MoReS3Se (space group Pmm2, orthorhombic), Bi_Re defect (next to 4 S and 2 Se), 1 out of 4 by rVV10 → substitutional energy 2.63 eV
TaNb2AlB8 (space group P6/mmm, hexagonal), S_B defect (site 2 of 2), 1 out of 32 by r2SCAN+SOC → substitutional energy 4.11 eV
InGa3N2As2 (space group R3m, rhombohedral), P_N defect (next to 3 Ga and 1 In), 1 out of 8 by DFT (r2SCAN) (remark: doubtful) → substitutional energy -1.27 eV
Li2HgBr4 (space group P-42m), Sb substituting for Hg, 1 in 4 by hybrid DFT (HSE06) (remark: doubtful: it includes the strain energy of another functional's geometry) → substitutional energy 2.00 eV
CaGa4O7 (space group C2/c, monoclinic), In_Ga defect (site 2 of 2), 1 out of 8 by r2SCAN+D3(BJ) (remark: doubtful: it includes the strain energy of another functional's geometry) → substitutional energy 1.42 eV
W4S7Te (space group Pm, monoclinic), I_S defect (site 6 of 7), 1 out of 28 by rVV10 → substitutional energy 2.34 eV
A15 Nb3Ir, Mn_Nb defect, 1 out of 24 by DFT (r2SCAN) (remark: doubtful) → substitutional energy 0.55 eV
InGa3As4 (space group P3m1), Pb substituting for In, 1 in 4 by BEEF-vdW (remark: doubtful: it includes the strain energy of another functional's geometry) → substitutional energy 1.13 eV
Ba2LaTaO6 (space group R-3, rhombohedral), Na_Ta defect, 1 out of 4 by DFT (r2SCAN) → substitutional energy 13.95 eV
La6AuGa (space group C2/m, monoclinic), Li_Au defect, 1 out of 4 by DFT (PBEsol) → substitutional energy 1.38 eV
MgZr12Al3 (space group P4/mmm, tetragonal), In_Al defect (site 2 of 2), 1 out of 6 by r2SCAN+rVV10 (remark: doubtful: it includes the strain energy of another functional's geometry) → substitutional energy 0.04 eV
Mg2InAl3O8 (space group C2/m), Co substituting for Al (4-fold site), 1 in 6 by MS0 (remark: doubtful: it includes the strain energy of another functional's geometry) → substitutional energy 5.65 eV
Ta5Mo3 (space group Pmm2, orthorhombic), Nb_Mo defect (next to 2 Mo and 6 Ta), 1 out of 12 by DFT (r2SCAN) → substitutional energy 0.40 eV
GaAlBAs3 (space group Pm, monoclinic), S_As defect (site 6 of 6), 1 out of 24 by DFT (PBEsol) (remark: doubtful) → substitutional energy 0.50 eV
Ti2Pd3In (space group P-3m1, trigonal), Ni_Pd defect (next to 1 In, 6 Pd and 7 Ti), 1 out of 18 by r2SCAN+rVV10 → substitutional energy 0.39 eV
AuIn2 (space group Fm-3m, cubic), Si_Au defect, 1 out of 8 by AM05 (remark: doubtful: it includes the strain energy of another functional's geometry) → substitutional energy 1.21 eV
Pd3Bi (space group Pmma), Mg substituting for Bi (site 2 of 2), 1 in 8 by DFT (r2SCAN) → substitutional energy -0.99 eV
Ti5Pt3Ni2Ge5 (space group C2), Ga substituting for Ge (site 1 of 3), 1 in 10 by SOGGA (remark: doubtful: it includes the strain energy of another functional's geometry) → substitutional energy 0.83 eV
MoIr3 (space group P63/mmc, hexagonal), Zn_Ir defect, 1 out of 18 by DFT (PBEsol) → substitutional energy 0.81 eV
MgZr4Cu (space group P4/mmm), Ca substituting for Mg, 1 in 4 by r2SCAN+SOC → substitutional energy 0.97 eV
orthorhombic barium disilicide (space group Pnma, orthorhombic), Au_Si defect (site 1 of 3), 1 out of 32 by DFT (r2SCAN) → substitutional energy 0.85 eV
Sn2Si5 (space group P1, triclinic), Al_Si defect (site 10 of 10), 1 out of 20 by DFT (LDA) → substitutional energy 0.34 eV
SrIrGaO6 (space group P312, trigonal), Pb_Ga defect, 1 out of 6 by r2SCAN+SOC (remark: doubtful: it includes the strain energy of another functional's geometry) → substitutional energy 2.54 eV
Y2PdCuAl4 (space group Amm2, orthorhombic), Ga_Al defect (12-fold site), 1 out of 16 by optPBE-vdW (remark: doubtful: it includes the strain energy of another functional's geometry) → substitutional energy -0.03 eV